Computed values

We ran r2SCAN+rVV10 on PbIBr2 (space group C2/m) and found that its volume of the unit cell is 639.5 Å³ and its number of formula units Z is 4.

We ran rVV10 on Ge2SSe (space group Pmn21) and found that its volume of the unit cell is 189.4 Å³ and its number of formula units Z is 2.

When Rb2Ni2NpS4 (space group C2/m) is calculated with DFT (r2SCAN), the cell volume (Z = 2) is 419.4 Å³.

When CsTlIn2Br8 (space group I-4) is calculated with r2SCAN+rVV10, the unit cell volume is 893.0 Å³ and the number of formula units Z is 2.

We ran DFT (r2SCAN) on Ta3Ru (space group Pm-3n) and found that its cell volume is 135.4 Å³, its number of formula units Z is 2 and its volume per atom is 16.92 Å³.

When AuHgSn8 (space group C222) is calculated with DFT (PBE), the conventional cell volume is 545.6 Å³ and the number of atoms in the cell is 20.

We ran vdW-DF3-opt2 on Zn2Sn2AsBiSb2 (space group C2) and found that its volume of the conventional unit cell (16 atoms) is 493.8 Å³ and its volume per atom is 30.86 Å³.

We ran SevenNet-0 (machine-learned potential) on HfZrNi2Ge2 (space group Pmn21) and found that its volume of the unit cell (12 atoms) is 187.7 Å³.

When Ta2HfNbCo6Al2 (space group P3m1) is calculated with DFT (PBE), the cell volume (12 atoms) is 162.5 Å³.

When WReS3Te (space group P3m1) is calculated with PBE+D3(BJ), the unit cell volume is 114.9 Å³, the number of formula units Z is 1 and the volume per atom is 19.14 Å³.

We ran DFT (r2SCAN) on Ir2Mo3O12 (space group R-3c) and found that its cell volume V (hexagonal axes) is 1775 Å³, its number of formula units Z is 6 and its volume per atom is 17.40 Å³.

We ran hybrid DFT (HSE06) on SrAl2P2 (space group R-3m) and found that its conventional cell volume (hexagonal axes, Z = 3) is 341.0 Å³ and its volume per atom is 22.73 Å³.